DFT results

DFT (r2SCAN) predicts that CaZnIn2 (space group Cmcm) has an energy above hull of 75 meV/atom, a cohesive energy of 2.48 eV/atom, a states at Fermi level of 0.32 per eV per atom, an unenhanced Sommerfeld coefficient of 3.04 mJ/(mol K²) and a density of 5.89 g/cm³. DFT (r2SCAN) gives Tl2Zr3S6 (space group C2/m) an energy above hull of 14 meV/atom, a cohesive energy of 5.04 eV/atom, a states at Fermi level of 0.38 per eV per atom, an unenhanced Sommerfeld coefficient of 9.9 mJ/(mol K²), a density of 5.36 g/cm³ and a formation energy with spin-orbit coupling of -1.466 eV/atom. DFT (r2SCAN) gives La2OsPtP2O2 (space group P-4m2) an energy above hull of 40 meV/atom, a cohesive energy of 6.35 eV/atom, a states at Fermi level of 0.28 per eV per atom, an unenhanced Sommerfeld coefficient of 5.20 mJ/(mol K²), a density of 8.96 g/cm³ and a formation energy with spin-orbit coupling of -2.078 eV/atom. DFT (r2SCAN) gives UCr5P3 (space group P21/m) an energy above hull of 1 meV/atom, a cohesive energy of 4.24 eV/atom, a states at Fermi level of 0.46 per eV per atom, an unenhanced Sommerfeld coefficient of 9.81 mJ/(mol K²), a density of 7.62 g/cm³ and a formation energy with spin-orbit coupling of -0.573 eV/atom. DFT (r2SCAN) predicts that Sc8GeSe4S3 (space group R-3m) has an energy above hull of 26 meV/atom, a cohesive energy of 5.29 eV/atom, a states at Fermi level of 0.45 per eV per atom, an unenhanced Sommerfeld coefficient of 17.1 mJ/(mol K²) and a density of 4.50 g/cm³. DFT (r2SCAN) predicts that SrPb (space group Cmcm) has an energy above hull of 0.0 meV/atom, a cohesive energy of 3.03 eV/atom, a states at Fermi level of 0.34 per eV per atom, an unenhanced Sommerfeld coefficient of 1.60 mJ/(mol K²), a density of 6.70 g/cm³ and a formation energy with spin-orbit coupling of -0.751 eV/atom. DFT (r2SCAN) gives Y2PdZn (space group Fm-3m) an energy above hull of 31 meV/atom, a cohesive energy of 4.08 eV/atom, a states at Fermi level of 0.55 per eV per atom, an unenhanced Sommerfeld coefficient of 5.16 mJ/(mol K²) and a density of 6.60 g/cm³. r2SCAN+rVV10 predicts that Tl3PaSb3S8 (space group R-3m) has an energy above hull of 64 meV/atom, a cohesive energy of 3.79 eV/atom, a states at Fermi level of 0.07 per eV per atom, an unenhanced Sommerfeld coefficient of 2.6 mJ/(mol K²), a density of 5.94 g/cm³ and a formation energy with spin-orbit coupling of -0.631 eV/atom. DFT (r2SCAN) gives Ti4WAl3 (space group P4/mmm) an energy above hull of 35 meV/atom, a cohesive energy of 5.02 eV/atom, a states at Fermi level of 0.82 per eV per atom, an unenhanced Sommerfeld coefficient of 15.44 mJ/(mol K²), a density of 5.94 g/cm³ and a formation energy with spin-orbit coupling of -0.327 eV/atom. DFT (r2SCAN) predicts that Ca3Cu6Al2 (space group Im-3m) has an energy above hull of 48 meV/atom, a cohesive energy of 3.53 eV/atom, a states at Fermi level of 0.56 per eV per atom, an unenhanced Sommerfeld coefficient of 14.6 mJ/(mol K²) and a density of 4.70 g/cm³. DFT (r2SCAN) predicts that SrNi4Sn6 (space group I-42m) has an energy above hull of 95 meV/atom, a cohesive energy of 3.86 eV/atom, a states at Fermi level of 0.54 per eV per atom, an unenhanced Sommerfeld coefficient of 14.0 mJ/(mol K²), a density of 7.83 g/cm³ and a formation energy with spin-orbit coupling of -0.221 eV/atom. r2SCAN+rVV10 gives Sr2In2Bi2P (space group C2/m) an energy above hull of 85 meV/atom, a cohesive energy of 3.22 eV/atom, a states at Fermi level of 0.27 per eV per atom, an unenhanced Sommerfeld coefficient of 4.41 mJ/(mol K²), a density of 6.63 g/cm³ and a formation energy with spin-orbit coupling of -0.678 eV/atom.